Simulation summary

We ran DFT-r2SCAN on La<sub>2</sub>Cu<sub>3</sub>Si<sub>5</sub> (Ibam) and found that its energy above hull is 72 meV/atom, its cohesive energy is 4.79 eV/atom, its states at Fermi level is 0.28 per eV per atom, its unenhanced Sommerfeld coefficient is 6.6 mJ/(mol K²) and its density is 5.85 g/cm³.